Calculated properties

We ran r2SCAN on Zn2PtO4 [Cmmm] and found that its volume of the conventional unit cell is 159.2 Å³ and its number of atoms in the cell is 14. When tetragonal WVO4 [I-4m2] is calculated with PBE, the volume of the conventional unit cell (Z = 2) is 146.4 Å³ and the volume per atom is 12.20 Å³. We ran r2SCAN+U+rVV10 on rhombohedral TlFeCl4 [R3] and found that its volume of the conventional unit cell (hexagonal axes) is 1351 Å³ and its number of formula units Z is 9. We ran PBEsol on monoclinic Nb4PdPt3Ge4 [Pm] and found that its volume of the conventional unit cell (12 atoms) is 188.3 Å³. When monoclinic ScMnTiSi2 [C2/m] is calculated with PET-OMat-S (machine-learned potential), the volume of the conventional unit cell is 308.6 Å³ and the number of formula units Z is 4. We ran SCAN+rVV10 on Pt2Zn [Fd-3m] and found that its volume of the conventional unit cell (Z = 8) is 384.8 Å³. When monoclinic In3TiSn2O6 [C2/c] is calculated with PBEsol, the volume of the conventional unit cell is 726.7 Å³, the number of atoms in the cell is 48 and the volume per atom is 15.14 Å³. When orthorhombic CoMoSi4 [Cmmm] is calculated with MACE-MPA-0 (machine-learned potential), the volume of the conventional unit cell is 152.9 Å³ and the number of atoms in the cell is 12. When orthorhombic GdNiZnGa3 [Cmcm] is calculated with r2SCAN+rVV10, the volume of the conventional unit cell is 396.2 Å³ and the number of formula units Z is 4. We ran r2SCAN+rVV10 on orthorhombic SrNiBi3 [Pmn2_1] and found that its volume of the conventional unit cell (Z = 2) is 278.0 Å³. When hexagonal NaGaO2 (sodium gallate) [P6_3/mmc] is calculated with PBE, the volume of the conventional unit cell (Z = 2) is 102.5 Å³. When Sr3Al2Si2 [Immm] is calculated with r2SCAN, the volume of the conventional unit cell (Z = 2) is 391.6 Å³. When tetragonal Pt7ZnBi2P2 [I4/mmm] is calculated with r2SCAN, the volume of the conventional unit cell is 448.1 Å³, the number of formula units Z is 2 and the volume per atom is 18.67 Å³. When hexagonal W3Ru3AlSi2 [P-62m] is calculated with PBE, the volume of the conventional unit cell is 131.0 Å³ and the number of atoms in the cell is 9. When orthorhombic Ba2SiSe4 [Pnma] is calculated with r2SCAN+rVV10, the volume of the conventional unit cell (28 atoms) is 827.4 Å³. When rhombohedral CdAlSbSe [R3m] is calculated with HSE06+D3, the volume of the conventional unit cell (hexagonal axes) is 333.0 Å³, the number of atoms in the cell is 12 and the volume per atom is 27.75 Å³. We ran PBE on La5LuO9 [P3m1] and found that its volume of the conventional unit cell (Z = 1) is 240.4 Å³. When monoclinic WSiO4 [C2/m] is calculated with HSE06, the volume of the conventional unit cell (Z = 4) is 223.4 Å³ and the volume per atom is 9.310 Å³. When tsumoite (bismuth monotelluride) is calculated with PET-OMAD-S+D3(BJ) (machine-learned potential), the volume of the conventional unit cell is 379.7 Å³ and the number of atoms in the cell is 12. We ran r2SCAN on MnCoIr2 [I-4m2] and found that its volume of the conventional unit cell is 105.4 Å³ and its number of formula units Z is 2. We ran PET-OMAD-S (machine-learned potential) on orthorhombic TaVN2 [Imm2] and found that its volume of the conventional unit cell is 76.77 Å³, its number of formula units Z is 2 and its volume per atom is 9.596 Å³. We ran r2SCAN+rVV10 on cubic BaPdAs [P2_13] and found that its volume of the conventional unit cell is 307.6 Å³ and its number of formula units Z is 4. When tetragonal GaBN2 [P-4m2] is calculated with HSE06, the volume of the conventional unit cell is 33.33 Å³ and the number of formula units Z is 1. We ran r2SCAN on tetragonal BaLaPd4Si4 [P4/mmm] and found that its volume of the conventional unit cell is 197.1 Å³ and its number of atoms in the cell is 10. When rhombohedral LiNiH3 [R-3m] is calculated with r2SCAN, the volume of the conventional unit cell (hexagonal axes) is 99.39 Å³ and the number of atoms in the cell is 15. When monoclinic TlSnBr2F [P2_1/m] is calculated with r2SCAN+rVV10, the volume of the conventional unit cell (Z = 2) is 273.5 Å³. When hexagonal Hf2CSe [P6_3/mmc] is calculated with SCAN, the volume of the conventional unit cell is 124.5 Å³ and the number of formula units Z is 2. We ran PBEsol on InAlAsSb [P3m1] and found that its volume of the conventional unit cell is 114.8 Å³, its number of atoms in the cell is 4 and its volume per atom is 28.69 Å³. We ran r2SCAN on rhombohedral Ba2PtGaO6 [R-3m] and found that its volume of the conventional unit cell (hexagonal axes, 60 atoms) is 817.2 Å³ and its volume per atom is 13.62 Å³. When CsGeSbBr6 [P312] is calculated with MACE-MPA-0 (machine-learned potential), the volume of the conventional unit cell is 393.2 Å³ and the number of atoms in the cell is 9. When monoclinic Ac2GeF8 [C2] is calculated with r2SCAN, the volume of the conventional unit cell is 337.5 Å³, the number of formula units Z is 2 and the volume per atom is 15.34 Å³. We ran MACE-MPA-0 (machine-learned potential) on rhombohedral PbGe2C [R3m] and found that its volume of the conventional unit cell (hexagonal axes, Z = 3) is 253.5 Å³.